Computed values

Crystal & Space group & Theory & Remark & Result \\
\hline
Ti2FeNi & Fm-3m & DFT-PBE & - & volume of the unit cell 212.3 Å³; number of formula units Z 4 \\
tetragonal Rh$_3$CuAl$_2$ & P4/mmm & DFT-HSE06 & - & volume of the unit cell 77.96 Å³; number of formula units Z 1 \\
rhombohedral Li$_2$BaZn$_2$Si$_2$ & R-3m & DFT-r2SCAN & - & volume of the unit cell (hexagonal axes) 421.3 Å³; number of formula units Z 3; volume per atom 20.06 Å³ \\
rhombohedral Ni$_2$Cu$_3$ & R-3m & PET-OMat-S (machine-learned potential) & - & volume of the unit cell (hexagonal axes, 15 atoms) 169.1 Å³ \\
tetragonal LaCoSn$_6$ & P4/mmm & DFT-r2SCAN & - & volume of the unit cell 210.3 Å³; number of atoms in the cell 8 \\
hexagonal TaInS$_2$ & P-6m2 & PET-OMAD-S (machine-learned potential) & - & volume of the unit cell 80.52 Å³; number of formula units Z 1 \\
PdW2N3 & P-6m2 & DFT-PBEsol & - & volume of the unit cell 65.40 Å³; number of atoms in the cell 6 \\
Ta4AlGa3B4 & Cm & DFT-PBEsol & doubtful: it relaxed to a cell whose proportions differ from the given one's by over 8% & volume of the unit cell 296.7 Å³; number of formula units Z 2; volume per atom 12.36 Å³ \\
tetragonal Ga$_2$AsBi & P-4m2 & PBE+D3(BJ) & - & volume of the unit cell (Z = 1) 109.3 Å³ \\
cubic Ti$_3$Zn$_2$N & P4$_1$32 & DFT-r2SCAN & - & volume of the unit cell (24 atoms) 318.0 Å³; volume per atom 13.25 Å³ \\
Cu2SiSeTe2 & Cmc21 & DFT-PBEsol & - & volume of the unit cell (Z = 4) 567.6 Å³; volume per atom 23.65 Å³ \\
CuZn2AlTe4 & I-4 & DFT-r2SCAN & - & volume of the unit cell 447.7 Å³; number of formula units Z 2 \\